Calculated properties

Au2CuAl [Cmmm, No. 65] / PET-OMat-S (machine-learned potential) / volume of the unit cell (Z = 2): 124.4 Å³
Zn3AsBr3 [Pm, No. 6] / DFT (r2SCAN) / volume of the unit cell: 192.4 Å³ / number of formula units Z: 1
YAsV2O8 [I-4m2] / r2SCAN+D3(BJ)-ATM / volume of the unit cell: 302.3 Å³ / number of atoms in the cell: 24 / volume per atom: 12.60 Å³
TaOF3 [Cmcm, No. 63] / DFT (PBE) / volume of the unit cell: 312.6 Å³ / number of formula units Z: 4
Y2MnFeO6 [P21/c, No. 14] / DFT (r2SCAN) / volume of the unit cell: 223.8 Å³ / number of atoms in the cell: 20
AlNi3Pt4 [I4/mmm, No. 139] / DFT (PBEsol) / volume of the unit cell (Z = 2): 209.5 Å³
SnSiO4 [P63, No. 173] / hybrid DFT (HSE06) / volume of the unit cell: 234.5 Å³ / number of formula units Z: 2
trigonal YOF / r2SCAN+rVV10 / volume of the unit cell (hexagonal axes, Z = 6): 233.8 Å³